According to GAM, rhombohedral ScTiBr6 in R-3, no. 148 (remark: another spin order may be lower) has a magnetic moment of 1.00 μB per formula unit.
At the r2SCAN level, orthorhombic NiPt2Fe in Pmmm, no. 47 shows a magnetic moment of 4.89 μB per formula unit.
According to HSE06, Ba2CuNSe in P4/mmm has a magnetic moment of 0.00 μB per formula unit.
At the r2SCAN level, monoclinic FeMn3F10 in P2_1/c, no. 14 (remark: another spin order may be lower) shows a magnetic moment of 19.01 μB per formula unit.
At the r2SCAN+rVV10 level, Ti3O in P-31c shows a magnetic moment of 0.00 μB per formula unit.
According to OFR2, monoclinic MnBaAs2O8 in C2/m, no. 12 (remark: not the ground state) has a magnetic moment of 3.0 μB per formula unit.
At the HSE06 level, tetragonal TcTaO4 in I4_1md, no. 109 shows a magnetic moment of 0.00 μB per formula unit.
According to PBE, tetragonal Ni4ScN5 in P4/mmm, no. 123 has a magnetic moment of 0.41 μB per formula unit.
According to r2SCAN, hexagonal TlZr7Hf3C9Sb in P-6m2, no. 187 has a magnetic moment of 0.00 μB per formula unit.
According to PBEsol, tetragonal CoLaAs in I4_1md, no. 109 has a magnetic moment of 0.16 μB per formula unit.
According to PBEsol, monoclinic CoMnSmSiC in C2/m, no. 12 (remark: 4f moments left out) has a magnetic moment of 0.00 μB per formula unit.
According to r2SCAN+rVV10, trigonal SnNpHgBr6 in P312, no. 149 has a magnetic moment of 3.00 μB per formula unit.
According to r2SCAN+rVV10, CrNiCo4Al2 in R-3m (remark: another spin order may be lower) has a magnetic moment of 6.10 μB per formula unit.
According to HSE06, orthorhombic BiK2CsF6 in Cmmm, no. 65 has a magnetic moment of 0.00 μB per formula unit.
At the r2SCAN level, tetragonal ZnCo4 in I4/m, no. 87 shows a magnetic moment of 6.95 μB per formula unit.
According to PBE, W3Fe20C6 in Fm-3m (remark: another spin order may be lower) has a magnetic moment of 28.94 μB per formula unit.
According to PBE+U, hexagonal FeAg6O4 in P6_3mc, no. 186 has a magnetic moment of 0.00 μB per formula unit.
According to r2SCAN+rVV10, tetragonal IrLuC in P4/mmm, no. 123 has a magnetic moment of 0.00 μB per formula unit.
According to r2SCAN, tetragonal Zn2GeSiSb4 in I-4, no. 82 has a magnetic moment of 0.00 μB per formula unit.
At the PBEsol+U level, Cs4HgNi3F12 in R-3m (remark: another spin order may be lower) shows a magnetic moment of 6.0 μB per formula unit.
According to r2SCAN+rVV10, Zr3Hg2H5 in P4/nmm has a magnetic moment of 0.00 μB per formula unit.
At the PBEsol+SOC level, tetragonal Co3ZrV2 in P4/mmm, no. 123 (remark: another spin order may be lower) shows a magnetic moment of 1.42 μB per formula unit.
At the r2SCAN level, monoclinic RuFeTe4 in P2/m, no. 10 shows a magnetic moment of 0.00 μB per formula unit.
At the r2SCAN+rVV10 level, tetragonal MnMg3Te4 in P-4m2, no. 115 shows a magnetic moment of 0.00 μB per formula unit.
At the r2SCAN level, Ba2RhTaO6 in Fm-3m shows a magnetic moment of 0.00 μB per formula unit.
According to TPSS, perovskite-type Mn4C (remark: doubtful) has a magnetic moment of 0.05 μB per formula unit.
According to r2SCAN+U+rVV10, monoclinic MnCdBr4 in P2/m, no. 10 has a magnetic moment of 0.00 μB per formula unit.
According to PBEsol, rhombohedral GaZr3C2Sb in R3m, no. 160 has a magnetic moment of 0.00 μB per formula unit.
At the r2SCAN level, Sc6WN8 in Fmm2 shows a magnetic moment of 0.00 μB per formula unit.
At the LDA level, monoclinic VBaI4 in P2/m, no. 10 (remark: another spin order may be lower) shows a magnetic moment of 3.0 μB per formula unit.
According to PBEsol, monoclinic FeMnP2 in Cc, no. 9 (remark: another spin order may be lower) has a magnetic moment of 1.60 μB per formula unit.
According to HSE06, monoclinic FeO2Cl in C2/m, no. 12 has a magnetic moment of 0.00 μB per formula unit.